First-principles data

Mn$_2$Ir [P$\bar{1}$, No. 2]
functional: DFT-r2SCAN
cell volume V: 83.52 Å³
number of atoms in the cell: 6
volume per atom: 13.92 Å³